Task: estimate the r²SCAN result for SrNi2AsP (P4/nmm, No. 129).
Answer: total spin moment 0.00 μB per formula unit

Q: What does GGA-PBE give for BaMn2P2 (I4/mmm) (remark: in its own antiferromagnetic order)?
A: The total magnetic moment is 0.00 μB per formula unit.

Task: estimate the r2SCAN+U+rVV10 result for MnIn2SnCl6 (R-3).
Answer: net moment 0.00 μB/formula unit

Q: What does r2SCAN+U+rVV10 give for MnAlCl5 (C2/c)?
A: The net magnetic moment is 0.00 μB/formula unit.

Q: What does r²SCAN give for Hf3InN (Cmcm)?
A: The total magnetic moment is 0.00 μB/formula unit.

Task: estimate the r²SCAN result for CaSiAs2S6 (P2_1/c, No. 14).
Answer: total magnetic moment 0.00 μB per formula unit

Q: What does r2SCAN+U give for NiFe(PO4)2 (R3, No. 146)?
A: The magnetic moment is 0.00 μB per formula unit.

Q: What does GAM give for diiron carbide (Pbcm, No. 57) (remark: another spin order may be lower)?
A: The total spin moment per formula unit is 3.78 μB.

Q: What does r2SCAN+rVV10 give for CuC4N3 (Ima2, No. 46)?
A: The magnetic moment is 0.00 μB/formula unit.

Q: What does r2SCAN+rVV10 give for Na2Tl10O5Cl2 (P2/m, No. 10)?
A: The magnetic moment is 0.00 μB per formula unit.

Task: estimate the GGA-PBE result for Cu2SnF6 (P-31m).
Answer: total spin moment 0.19 μB/formula unit

Q: What does PBE0 give for EuIrGe3 (I4mm, No. 107)?
A: The magnetic moment per formula unit is 6.94 μB.

Q: What does r²SCAN give for Zr2Mn3 (Fdd2)?
A: The total magnetic moment per formula unit is 8.15 μB.

Task: estimate the GGA-PBEsol result for HfCo2Ag (P4/mmm, No. 123) (remark: another spin order may be lower).
Answer: net magnetic moment 0.78 μB per formula unit

Q: What does DFT-LDA give for TiVSn2O8 (Immm, No. 71) (remark: another spin order may be lower)?
A: The magnetic moment is 1.00 μB per formula unit.

Q: What does r²SCAN give for Y3BiO6 (Ia-3, No. 206)?
A: The magnetic moment per formula unit is 0.00 μB.

Task: estimate the PBEsol+SOC result for InScTi2Ag2 (I4mm) (remark: another spin order may be lower).
Answer: net moment m per formula unit 1.49 μ_B

Q: What does r²SCAN give for PrSbO4 (P21/c) (remark: 4f moments left out)?
A: The total spin moment per formula unit is 0.00 μB.

Q: What does HSE give for Mo2IrO6 (P-3m1, No. 164) (remark: not the ground state)?
A: The magnetic moment is 3.91 μB/formula unit.

Task: estimate the r2SCAN+U result for ZnTiSn(PO4)3 (R3c, No. 161).
Answer: total magnetic moment per formula unit 1.00 μB

Task: estimate the r2SCAN+U result for bonshtedtite (sodium iron carbonate phosphate).
Answer: net moment 0.00 μB/formula unit

Q: What does PBE+U give for Cs2Bi2Fe2O7 (P-3m1, No. 164)?
A: The total spin moment is 0.00 μB per formula unit.

Task: estimate the r²SCAN result for Pd2AuIn (I4/mmm, No. 139).
Answer: net magnetic moment 0.00 μB per formula unit

Task: estimate the r²SCAN result for Li2MgCdP2 (I-42d, No. 122).
Answer: magnetic moment 0.00 μB/formula unit